Computed values

compound & symmetry & functional & remark & result \\
\hline
Cd$_{2}$O$_{6}$SnTi & R3, #146 & MACE-MPA-0 (machine-learned potential) & - & conventional cell volume (hexagonal axes) 387.3 Å³; number of formula units Z 3 \\
hexagonal Laves phase Be$_{2}$Re & - & DFT (r2SCAN) & - & unit cell volume 116.9 Å³; number of formula units Z 4 \\
Fe$_{2}$Y$_{3}$Zn & P4/mmm, #123 & hybrid DFT (HSE06) & doubtful & unit-cell volume (6 atoms) 138.2 Å³; volume per atom 23.03 Å³ \\
ordered CdSe$_{0.5}$Te$_{0.5}$ & R3m, #160 & PET-OMat-S (machine-learned potential) & - & volume of the unit cell (hexagonal axes, 24 atoms) 792.9 Å³ \\
Cu$_{4}$HfIn$_{4}$Pd$_{4}$Ti$_{2}$Zr & I-42m, #121 & DFT-PBEsol & - & cell volume 513.4 Å³; number of atoms in the cell 32 \\
SbSc$_{2}$Te & Pmmn, #59 & r2SCAN+D3(BJ)-ATM & - & unit cell volume 204.5 Å³; number of atoms in the cell 8; volume per atom 25.56 Å³ \\
Cr4CN3 & Pm-3m & DFT-PBE & not the ground state; doubtful & unit cell volume 70.93 Å³; number of atoms in the cell 8 \\
AgMoO$_{6}$P & C2, #5 & DFT (r2SCAN) & - & unit cell volume (Z = 2) 268.2 Å³ \\
rock-salt FNa & - & DFT-PBEsol & - & unit-cell volume 100.3 Å³; number of formula units Z 4 \\
BaCd$_{2}$Rb$_{2}$S$_{3}$Se & Cm, #8 & PET-MAD-S 1.6 (machine-learned potential) & - & unit cell volume (Z = 2) 584.4 Å³ \\
Ag$_{2}$NiO$_{2}$Se$_{2}$Sr$_{2}$ & I4/mmm, #139 & DFT-PBEsol & - & unit-cell volume (18 atoms) 312.6 Å³ \\
Ag$_{5}$CuNi$_{8}$ & Amm2, #38 & DFT-PBEsol & - & unit cell volume (28 atoms) 356.3 Å³ \\
Ir3Rh & Pm-3m & DFT (LDA) & - & volume of the conventional unit cell (4 atoms) 54.71 Å³ \\
BiSe$_{2}$ & C2/m, #12 & optB86b-vdW & - & unit cell volume (24 atoms) 662.6 Å³ \\
Nb$_{4}$Ti$_{4}$Tl$_{3}$W$_{4}$ & I4/mmm, #139 & DFT (r2SCAN) & - & volume of the conventional unit cell 552.6 Å³; number of atoms in the cell 30 \\
CaF$_{6}$Hf & Fm-3m, #225 & vdW-DF-cx & - & conventional cell volume 620.6 Å³; number of formula units Z 4; volume per atom 19.39 Å³ \\
GeRu$_{2}$Si & P2$_{1}$, #4 & DFT-PBE & - & volume of the conventional unit cell 111.7 Å³; number of formula units Z 2 \\
KMgP & P4/nmm, #129 & DFT (r2SCAN) & - & cell volume V (Z = 2) 149.6 Å³ \\
langbeinite-type Be$_{3}$Ca$_{2}$Cs$_{2}$F$_{12}$ & - & DFT (r2SCAN) & - & unit cell volume 1206 Å³; number of formula units Z 4 \\
CaCdO$_{2}$ & R-3m, #166 & DFT-PBEsol & - & conventional cell volume (hexagonal axes) 158.3 Å³; number of atoms in the cell 12 \\
CaMgGa4 & P-6m2 & DFT (r2SCAN) & - & unit cell volume 117.2 Å³; number of atoms in the cell 6 \\
BaSc2Si3O10 & P21/m & DFT (r2SCAN) & - & cell volume (Z = 2) 398.1 Å³ \\
TlSe-type STl & - & OFR2 & - & volume of the conventional unit cell (16 atoms) 411.5 Å³ \\
GeTe & R-3m, #166 & DFT (r2SCAN) & - & unit cell volume (hexagonal axes) 359.8 Å³; number of formula units Z 6 \\